[DFT (r2SCAN)] hexagonal CaRh3Ga2 (P6/mmm): unit cell volume = 102.5 Å³, number of formula units Z = 1
[Stillinger-Weber (force field)] Cd6TeSSe4 (Cm): unit cell volume (Z = 2) = 675.6 Å³
[r2SCAN+rVV10] orthorhombic BaAg4S3 (Cmcm): unit cell volume = 695.0 Å³, number of formula units Z = 4
[DFT (r2SCAN)] LaRhGe (P4/nmm): unit cell volume = 132.2 Å³, number of formula units Z = 2, volume per atom = 22.03 Å³
[r2SCAN+rVV10] monoclinic C10H8Cl2HgN2S2 (C2/c): unit cell volume = 1364 Å³, number of atoms in the cell = 100
[DFT (r2SCAN)] orthorhombic CdBe2S3 (Cmc2_1): unit cell volume = 416.6 Å³, number of atoms in the cell = 24
[vdW-DF2] CdSiAsP (I212121): unit cell volume = 399.4 Å³, number of atoms in the cell = 16, volume per atom = 24.96 Å³
[DFT (r2SCAN)] tetragonal LaGeSe (P4/nmm): unit cell volume (6 atoms) = 157.0 Å³, volume per atom = 26.17 Å³
[DFT (r2SCAN)] tetragonal GdScB4C4 (P4/m): unit cell volume (10 atoms) = 98.20 Å³, volume per atom = 9.820 Å³
[DFT (LDA)] chalcopyrite GaAlP2: unit cell volume = 321.4 Å³, number of formula units Z = 4
[r2SCAN+rVV10] Ba3AlS4Cl (Pnma): unit cell volume = 985.0 Å³, number of formula units Z = 4
[DFT (PBE)] trigonal HfZrTi2Re8 (P3m1): unit cell volume = 203.0 Å³, number of formula units Z = 1, volume per atom = 16.92 Å³
[r2SCAN+rVV10] triclinic C20H14F4I2N2O4 (P-1): unit cell volume (Z = 1) = 522.6 Å³
[MS0] rhombohedral Zr3NO (R-3): unit cell volume (hexagonal axes, 30 atoms) = 431.9 Å³
[DFT (r2SCAN)] monoclinic LuO(OH) (P2_1/m): unit cell volume (Z = 2) = 82.64 Å³
[DFT (PBE)] ZnPbSeTe (P3m1): unit cell volume (4 atoms) = 134.8 Å³, volume per atom = 33.70 Å³